First-principles data

DFT (r2SCAN) run on RhAsS in Pca21 (remark: signs depend on the cell's orientation) finished: electronic contribution to the electro-optic coefficient r33 = 0.02 pm/V, electronic contribution to the electro-optic coefficient r42 = 0.21 pm/V, electronic contribution to the electro-optic coefficient r23 = 0.21 pm/V, electronic contribution to the electro-optic coefficient r13 = -0.06 pm/V, electronic contribution to the electro-optic coefficient r51 = -0.06 pm/V